DFT results

With r²SCAN+rVV10, we obtain for Ba2AgZrSe5 (Cmc21) a selenium 4p band centre (filled states only, Fermi level at zero) of -2.09 eV. Calculations on Ag2S (P212121) with r²SCAN + spin-orbit coupling (remark: The undoped crystal's own electrons and holes change the coefficient by 10 μV/K or more up to 10²⁰ per cm³ at 300 K, up to 10²⁰ at 600 K and up to 10²⁰ at 900 K, and the second set's often at heavier doping and lower temperature too. Those values, of which some even have their sign reversed, hang on the overlap, and on giving electrons and holes the same relaxation time. r2SCAN can close a real gap. HSE06 gives these bands a gap of 0.11 eV) yield an intrinsic S at T = 300 K (DOS scattering model) of -123 uV/K, an intrinsic S at T = 600 K (DOS scattering model) of -121 uV/K and an intrinsic S at T = 900 K (DOS scattering model) of -110 uV/K. Calculations on RbMnSbCl6 (P312) with r²SCAN+U+rVV10 yield a magnitude of the Mn quadrupole coupling constant of 1.24 MHz, a highest NQR transition frequency for Mn of 0.371 MHz, a Vzz at the Sb nucleus of 0.34 ×10²¹ V/m², a Sb quadrupolar asymmetry parameter ηQ of 0.03, a magnitude of the Sb quadrupole coupling constant of 4.49 MHz and a highest NQR transition frequency for Sb of 1.35 MHz. Calculations on Y3GaSi3 (Imm2) with r2SCAN yield a C44 of 61.4 GPa, a C55 of 62.8 GPa and a C66 of 90.1 GPa. With r2SCAN, we obtain for Ca4ScS5 (I4/mmm) a 3d-projected electron count per Sc site in the occupied bands of 1.8, a 3p-projected electron count per S site in the occupied bands of 5.3 and a sulfur 3p band centre (filled states only, Fermi level at zero) of -4.51 eV. With HSE06, we obtain for Co2F5 (Cc) a largest absolute integrated magnetization in any Co atomic sphere of 3.13 Bohr magnetons and a largest absolute integrated magnetization in any F atomic sphere of 0.19 Bohr magnetons. With OFR2, we obtain for B19 WIr (Pmma) a calculated bandgap of 0.0 eV. Calculations on SiP (C2/m) with r²SCAN+rVV10 yield a hole density-of-states effective mass of 2.3 m0, a valence-band effective DOS at 300 K of 8.5e+19 per cm³ and a valence-band separation Ev1 − Ev2 of 0.45 eV.